Computed values

PBEsol+DMFT gives a (100) thin film of intermetallic Co2Pd2Ni5 (film thickness ~10 Å, plane indexed on the ordered lattice) a calculated band gap of 0.00 eV.
r2SCAN meta-GGA gives AuScO (gold scandium oxide) (P4/nmm) a volume per atom of 15.5 A^3/atom.
r2SCAN+rVV10 gives Na5BaTaP4 (sodium barium tantalum phosphide) (Cc) an average QTAIM charge of Na of 0.82 e, an average QTAIM charge of Ba of 1.28 e, an average QTAIM charge of Ta of 1.50 e and an average QTAIM charge of P of -1.73 e.
HSE06 hybrid DFT gives K3LuH2F4 (C2/m) an average distance from the Lu site to its 6 nearest neighbors of 2.135 Å.